With PBEsol, we obtain for AlIn₃Ga₂As₆ (space group P1, triclinic) a unit cell volume of 304.0 Å³ and a number of formula units Z of 1.
With LDA, we obtain for A15 Nb₃Ga a unit cell volume of 130.9 Å³, a number of atoms in the cell of 8 and a volume per atom of 16.36 Å³.